DFT results

HSE06 run on In3AuP4 (space group I-42m) finished: wavenumber of the lowest-lying optical phonon at the Brillouin zone centre (negative if imaginary) = 54.93 cm^-1
r²SCAN+rVV10 run on Cs2Li2BaBr6 (space group #12) finished: m_h* along b = 1.3 m₀, hole effective mass at 12 degrees from the crystallographic c direction = 6.1 m₀
r2SCAN run on Ca3Pd4Si2 (space group #12) finished: real part of the dielectric constant at a wavelength of 633 nm = -2.8, imaginary dielectric function ε_2(633 nm) = 11
PBEsol run on Ba2Lu2O5 (space group #46), +0.75% biaxial strain in the (100) plane finished: strain energy = 0.783 meV atom⁻¹, mean in-plane stress (negative in compression) = 1.150 GPa
PBEsol run on FeNi2Pt4 (space group #71) finished: mean bond length at the Pt site for 12-fold coordination = 2.667 Å
r2SCAN run on bcc Hf finished: net magnetization = 0.00 μB per atom
r²SCAN with HSE06 band edges run on Sr2BiV3O11 (space group #2), La_Sr, site 2i at 0.15 0.25 0.48, in the growth that favours it most (remark: further charges may be stable) finished: defect formation energy ΔH_D,q (q = +1, E_F = E_V) = -2.54 eV, defect formation energy ΔH_D,q (q = 0, E_F = E_V) = 0.42 eV
r2SCAN run on La2Ni3CuAs4 (space group #115) finished: unsigned quadrupole coupling constant (QCC) of Cu = 4.01 MHz, highest-frequency Cu NQR line = 2.01 MHz
r2SCAN run on ZrNb2Ga2 (space group #127) finished: reflectivity at 450 nm = 47 %, reflectivity at 550 nm = 47 %, reflectivity at 633 nm = 48 %, reflectivity at 650 nm = 49 %
r2SCAN run on Pb4CdS3Se2 (space group #107) finished: lattice parameter a = 4.236 Å, c-axis lattice parameter = 29.73 Å, calculated density = 7.442 g cm⁻³, nearest-neighbor distance averaged over all atoms = 2.821 Å
r2SCAN run on Sc3MgAg (space group Cmcm) (remark: metallic, and in good metals electrons carry most of the heat) finished: K/μ = 2.04, longitudinal wave velocity = 5.10 km/s, transverse sound velocity = 2.78 km/s, average speed of sound = 3.10 km/s, Debye temperature (Θ_D) = 329 K, minimum lattice thermal conductivity κ_min = 0.75 W/m·K
r2SCAN run on V4Ga3 (space group I4/mmm) finished: largest sphere-integrated spin magnetic moment = 1.64 μ_B
HSE06 + spin-orbit coupling run on CuScTe2 (space group R3m) finished: thermopower S (undoped, T = 300 K) = 186 μV/K, thermopower S (undoped, T = 600 K) = 85 μV/K, thermopower S (undoped, T = 900 K) = 51 μV/K
r2SCAN run on SmIr2Si2 (space group #129) finished: real part of the dielectric constant at a wavelength of 633 nm = -1.7, imaginary dielectric function ε_2(633 nm) = 16
r2SCAN run on TiSb2Rh9 (space group #164), on the lattice of TiV2Rh9 (remark: without LO-TO splitting) finished: top zone-centre optical mode = 291 cm^-1
r2SCAN run on HfTi3Nb (space group #2) finished: mean net atomic charge of Hf from Bader analysis = -0.13 e, mean net atomic charge of Ti from Bader analysis = 0.29 e, mean net atomic charge of Nb from Bader analysis = -0.74 e
r²SCAN+rVV10 run on Cu2HgSnTeSe3 (space group #8), at 300 K finished: median mean free path of heat-carrying phonons = 61 nm, median group velocity v_g of the heat carriers = 1.6 km/s, median relaxation time τ of the heat carriers = 33 ps
r2SCAN run on Ag2CuAuF6 (space group #2) finished: principal component of the electric field gradient at the silver site = -8.51 ×10²¹ V/m², silver electric field gradient (EFG) asymmetry parameter = 0.36, principal component of the electric field gradient at the copper site = -18.0 ×10²¹ V/m², copper electric field gradient (EFG) asymmetry parameter = 0.37, unsigned quadrupole coupling constant (QCC) of Cu = 95.9 MHz, highest-frequency Cu NQR line = 49.0 MHz
PBEsol+D3(BJ) run on AgAlTe2 (space group #84) finished: directional harmonic mean hole mass ⟨1/m_h*⟩⁻¹ = 0.374 m₀
r2SCAN run on marcasite LiO2 (space group #58) finished: net magnetization = 0.00 μB per atom
r2SCAN run on LaGa3 (space group #194) finished: atomic volume = 21.6 Å^3/atom
r²SCAN+rVV10 with HSE06 band edges run on Ba2GeSb4S10 (space group #135), Ba_Sb, site 8h at 0.04 0.84 0, in the growth that favours it most finished: defect formation energy ΔH_D,q (q = +1, E_F = E_V) = 0.99 eV, defect formation energy ΔH_D,q (q = -1, E_F = E_V) = 1.63 eV
r2SCAN run on BaSr4Al5Sn (space group #187) finished: theoretical band gap = 0.00 eV
HSE06 run on Cd3BeTe4 (space group #36) finished: net magnetization = 0.00 μB per atom
r2SCAN run on La4Ag2In5 (space group #10) finished: La 5d orbital occupancy per atom = 2.2, barycentre of the filled part of the La 5d band referenced to the Fermi energy = -1.85 eV, La 4f orbital occupancy per atom = 0.1, barycentre of the filled part of the La 4f band referenced to the Fermi energy = -1.19 eV, Ag 4d orbital occupancy per atom = 9.7, barycentre of the filled part of the Ag 4d band referenced to the Fermi energy = -5.23 eV
r²SCAN+rVV10 run on glassy In15Te85 (remark: a learned potential made the glass) finished: mass density (ρ) = 5.760 g cm⁻³, Young's modulus = 20.4 GPa, mean coordination number (MCN) = 2.77, bond length (mean) = 2.872 Å, formation energy = -0.0405 eV per atom
r2SCAN run on amorphous Fe51B32Co17 (remark: a learned potential made the glass) finished: harmonic phonon specific heat at 100 K = 0.220 J/(g K), harmonic phonon specific heat at 150 K = 0.330 J/(g K), harmonic phonon specific heat at 200 K = 0.404 J/(g K), harmonic phonon specific heat at 250 K = 0.453 J/(g K), harmonic phonon specific heat at 300 K = 0.486 J/(g K), harmonic phonon specific heat at 400 K = 0.526 J/(g K)
HSE06 run on B8P2As2BiSb3 (space group #6) finished: mean bond length at the Sb site for 4-fold coordination = 2.213 Å, mean bond length at the Bi site for 4-fold coordination = 2.268 Å
r²SCAN+rVV10 run on Y4PtAuSe2 (space group P2/m) (remark: metallic, and in good metals electrons carry most of the heat) finished: K/μ = 2.26, longitudinal wave velocity = 4.10 km/s, transverse sound velocity = 2.17 km/s, average speed of sound = 2.42 km/s, Debye temperature (Θ_D) = 248 K, minimum lattice thermal conductivity κ_min = 0.56 W/m·K
r2SCAN run on Sr2Mg15Zn2 (space group #166) finished: unsigned quadrupole coupling constant (QCC) of Zn = 3.54 MHz, highest-frequency Zn NQR line = 1.06 MHz
r²SCAN+D3(BJ) run on LaNaOSe (space group #129) finished: wavenumber of the lowest-lying optical phonon at the Brillouin zone centre (negative if imaginary) = 59.73 cm^-1, mean high-frequency relative permittivity = 4.887, n_∞ (orientational average) = 2.211, Δn (n_e − n_o) = -0.106
vdW-DF2 run on ordered Mg0.75Zn0.25O (space group #47), +2.4% biaxial strain in the (001) plane finished: strain energy = 11.25 meV atom⁻¹, mean in-plane stress (negative in compression) = 7.295 GPa